With r²SCAN shifted to the HSE06 gap, we obtain for SrAl2As2 (No. 10) an index of refraction for b-polarized light (589 nm) of 3.57, a n at 589 nm along the indicatrix axis 27° from the crystallographic c axis of 3.63 and a refractive index for 589 nm light polarised at an angle of 20° to the a-axis of 3.79.